HfNb3N4 in P-6m2, No. 187 by r2SCAN -> c33 651.0 GPa, c44 171.3 GPa, Poisson's ratio (Voigt–Reuss–Hill average) 0.243, polycrystalline longitudinal sound velocity 7.683 km s⁻¹, S-wave velocity of the polycrystalline material 4.479 km s⁻¹, Debye characteristic temperature from elastic data 667.7 K